Calculated properties

| Crystal | Space group | Functional | Remark | Result |
|---|---|---|---|---|
| In2Al2AsSb3 | P-4m2 | r2SCAN | - | unit cell volume 244.5 Å³; number of formula units Z 1; volume per atom 30.57 Å³ |
| fluorite-type SiO2 | Fm-3m | PET-OMAD-S (machine-learned potential) | - | unit cell volume (Z = 4) 93.95 Å³ |
| Ba3Au3In6SiGe2 | Fmm2 | PBEsol | - | conventional cell volume (Z = 4) 1496 Å³ |
| Zr2Se | P63/mmc | PET-MAD-S 1.6 (machine-learned potential) | - | cell volume (6 atoms) 132.6 Å³ |
| Rb5CuP2 | R-3m | r2SCAN+rVV10 | - | cell volume (hexagonal axes, 24 atoms) 762.0 Å³ |
| LaHf2Hg3In6 | C2/m | MACE-MPA-0 (machine-learned potential) | - | unit cell volume 569.8 Å³; number of formula units Z 2 |
| Pd3Co5 | Pmm2 | MACE-MPA-0 (machine-learned potential) | - | volume of the conventional unit cell (Z = 1) 102.3 Å³ |
| Mn2ZnAs2 | P-3m1 | r2SCAN | - | cell volume V 97.60 Å³; number of atoms in the cell 5 |
| KMgCuS2 | P2/c | PET-OMat-S+D3(BJ) (machine-learned potential) | - | unit cell volume 221.8 Å³; number of formula units Z 2 |
| NiAgAl2 | R3m | MACE-MPA-0 (machine-learned potential) | - | volume of the conventional unit cell (hexagonal axes) 180.6 Å³; number of formula units Z 3 |
| CrIrS | Cmcm | vdW-DF2 | - | unit cell volume (12 atoms) 219.9 Å³ |
| CaTiGe2O7 | C2 | PBEsol | - | volume of the conventional unit cell 272.2 Å³; number of formula units Z 2 |
| La2BiNiO6 | P-1 | r2SCAN+U+rVV10 | - | volume of the unit cell (20 atoms) 279.6 Å³; volume per atom 13.98 Å³ |
| NaMgBO3 | C2/c | PBEsol | - | volume of the conventional unit cell 239.2 Å³; number of atoms in the cell 24 |
| Sc2Al4C5 | R-3m | r2SCAN | - | conventional cell volume (hexagonal axes) 392.7 Å³; number of atoms in the cell 33 |
| Ba6FeCoC8 | P-1 | HSE06 | doubtful | cell volume V 345.5 Å³; number of formula units Z 1 |